{"compound": "amorphous Ti0.6P0.4O2.2 on GaN", "method": "r2SCAN", "remark": "a learned potential made the glass", "gate insulator density ρ_ins [g/cm3]": 2.464, "optical dielectric constant of the insulator": 3.133}